At the PET-OMat-S (machine-learned potential) level, Sn₈GePb₇ (#81) (remark: without LO-TO splitting) shows a highest zone-center phonon of 161 cm-1.
According to r2SCAN, Gd₂Ge₂O₇ (#92) has a distance to the next valence band of its spin of 0.00 eV.